Calculations on the NbPt2/Si(100) interface with r2SCAN yield an interfacial energy per unit area (γ_int) of 0.03 J m⁻².